Calculated properties

Task: estimate the r2SCAN+rVV10 result for HfZr₃OBr₄ in R3m.
Answer: −Re(ε)/Im(ε) at a wavelength of 633 nm 0.00 and reflectance at 633 nm 35 %